{"formula": "Ta3Zn2N", "sg": "P4132", "xc": "DFT (r2SCAN)", "L* value": 79, "CIELAB a*": -1, "colour coordinate b*": 5, "CIELAB chroma C*": 5}
{"formula": "TaRh", "sg": "P2/m", "xc": "PET-MAD-S 1.6 (machine-learned potential)", "remark": "without LO-TO splitting", "highest optical phonon frequency at Γ [cm⁻¹]": 193}
{"formula": "zinc-blende AlAs", "sg": "F-43m", "case": "O on As's site next to interstitial H", "xc": "hybrid DFT (HSE06)", "remark": "shallow levels aren't counted", "highest stable charge state [e]": 2, "lowest charge at which the defect is stable [e]": 0}
{"formula": "BaSi7N10", "sg": "Pc", "case": "Al on Si's site, site 2a at 0.11 0.38 0.36", "xc": "r2SCAN with HSE06 band edges", "remark": "further charges may be stable", "no. of unpaired electrons for defect charge 0": 1, "no. of unpaired electrons for defect charge -1": 0.00}
{"formula": "VMnIrNi", "sg": "Pmmm", "case": "+2% uniaxial strain parallel to [100]", "xc": "optB88-vdW", "remark": "doubtful", "average DOS within approximately ±0.2 eV of the Fermi level [states/eV per atom]": 0.987, "Fermi velocity averaged over the Fermi surface [10⁵ m/s]": 2.861, "degree of spin polarisation around E_F [%]": -2.17, "maximum atom-resolved spin moment [μ_B]": 2.474}
{"formula": "Sc5MgRh4", "sg": "P4/mmm", "xc": "DFT (r2SCAN)", "bare plasma frequency ω_pl [eV]": 3.56, "√⟨v_F²⟩ [×10⁵ m/s]": 4.85, "ρ·λ [×10⁻¹⁶ Ω m²]": 20.1, "smallest intraband plasma frequency [eV]": 3.47, "Drude plasma energy (maximum over directions) [eV]": 3.61, "ρ × λ (best axis) [×10⁻¹⁶ Ω m²]": 19.0}
{"formula": "Sn2Pb3Se2Te3", "sg": "R3m", "xc": "hybrid DFT (HSE06)", "remark": "doubtful: it includes the strain energy of another functional's geometry", "formation energy from the elements [eV per atom]": -0.44}
{"formula": "Li3BS3", "sg": "Pnma", "case": "interstitial S", "xc": "hybrid DFT (HSE06)", "(0/2+) CTL above the VBM [eV]": 0.45, "(0/2+) CTL below the CBM [eV]": 3.68, "(2-/0) CTL above the VBM [eV]": 2.67, "(2-/0) CTL below the CBM [eV]": 1.47}
{"formula": "KPrS2", "sg": "R-3m", "case": "for T = 300 K", "xc": "r2SCAN+rVV10", "median group velocity of heat-carrying phonons along the direction of lowest thermal conductivity [km s⁻¹]": 1.7, "median lifetime of the phonons responsible for heat conduction along the hardest heat-flow direction [ps]": 25}
{"formula": "Ca2ZrSnO6", "sg": "R3", "case": "mobile holes (h⁺)", "xc": "HSE06 with spin–orbit coupling", "remark": "The holes are so heavy that they may hop rather than move in bands, which the calculation assumes", "maximum power factor divided by relaxation time at room temperature [×10¹⁰ W/(m K² s)]": 23, "maximum power factor divided by relaxation time at 600 K [×10¹⁰ W/(m K² s)]": 26, "maximum power factor divided by relaxation time at 900 K [×10¹⁰ W/(m K² s)]": 29}
{"formula": "CaNiVO(PO4)2", "sg": "Pnma", "xc": "r2SCAN+U", "elastic modulus c11 [GPa]": 206, "elastic modulus c12 [GPa]": 93.4, "elastic modulus c13 [GPa]": 56.8, "elastic modulus c22 [GPa]": 247, "elastic modulus c23 [GPa]": 27.5, "elastic modulus c33 [GPa]": 113}
{"formula": "Cs2Pt3USe6", "sg": "Fmmm", "xc": "r2SCAN+rVV10", "magnetic moment [μ_B/atom]": 0.17}
{"formula": "ordered Ga0.75Al0.25P", "sg": "P-43m", "case": "P_{Al} center", "xc": "hybrid DFT (HSE06)", "0–0 transition energy for hole capture starting from charge state +1 [eV]": 1.31, "Franck–Condon shift for hole capture at charge +1 [eV]": 0.29, "mean phonon energy E_ph for capture of a hole by the +1 charge state [meV]": 36, "lower bound on the Huang–Rhys factor S for hole capture in charge state +1": 8.2, "ΔE_b (classical, nonradiative hole capture, q = +1) [eV]": 0.90, "free-to-bound emission peak (radiative hole capture, initial q = +1) [eV]": 1.02}
{"formula": "Hf6AuSb2", "sg": "P-62m", "xc": "DFT (r2SCAN)", "remark": "metallic, and in good metals electrons carry most of the heat", "Pugh's ratio B/G": 2.08, "P-wave velocity V_P [km s⁻¹]": 4.10, "transverse elastic wave velocity v_t [km s⁻¹]": 2.22, "mean sound velocity v_m [km s⁻¹]": 2.48, "Θ_D [K]": 265, "minimum lattice thermal conductivity [W/m·K]": 0.62}
{"formula": "Si-I", "case": "S_{Si}–V_{Si} complex", "xc": "hybrid DFT (HSE06)", "complex binding energy for S_{Si}[+] + V_{Si}[0] ⇌ (S_{Si}-V_{Si})[+] (energy released on pairing) [eV]": 2.58, "complex binding energy for S_{Si}[+] + V_{Si}[-] ⇌ (S_{Si}-V_{Si})[0] (energy released on pairing) [eV]": 2.73, "complex binding energy for S_{Si}[0] + V_{Si}[-] ⇌ (S_{Si}-V_{Si})[-] (energy released on pairing) [eV]": 2.58}
{"formula": "Ru2HfAl", "sg": "P4/mmm", "xc": "DFT (r2SCAN)", "remark": "metallic, and in good metals electrons carry most of the heat", "Pugh's ratio B/G": 2.09, "P-wave velocity V_P [km s⁻¹]": 5.58, "transverse elastic wave velocity v_t [km s⁻¹]": 3.01, "mean sound velocity v_m [km s⁻¹]": 3.36, "Θ_D [K]": 405, "minimum lattice thermal conductivity [W/m·K]": 1.1}